First-principles data

Compound & Space group & Theory & Result \\
\hline
K$_2$MgPd$_3$F$_{12}$ & C2/m & r²SCAN & E_above_hull 73 meV per atom; energy of cohesion 3.66 eV/atom; DOS at the Fermi level 0.06 per eV per atom; bare Sommerfeld coefficient 2.5 mJ/(mol K²); ρ 3.59 g/cm³ \\
AgHf$_4$S$_8$ & F$\bar{4}$3m & r²SCAN & E_above_hull 47 meV per atom; energy of cohesion 5.61 eV/atom; DOS at the Fermi level 0.29 per eV per atom; bare Sommerfeld coefficient 8.8 mJ/(mol K²); ρ 6.13 g/cm³; formation energy E$_f$ calculated with spin–orbit coupling (SOC) -1.615 eV/atom \\